Sc$_{3}$Cu$_{2}$Ag$_{3}$ (space group P-62m)
functional: r²SCAN
volume per atom: 18.0 Å3/atom

RuO2 on GaP(110)
functional: r²SCAN
energy per unit interface area: -2.31 J m⁻²

Ca$_{6}$N$_{3}$I$_{2}$Cl (space group P-3m1)
functional: r²SCAN
average electron effective mass: 0.63 mₑ

BaInGa$_{3}$ (space group I-4m2)
functional: HSE
average DOS within approximately ±0.2 eV of the Fermi level: 0.211 states/eV per atom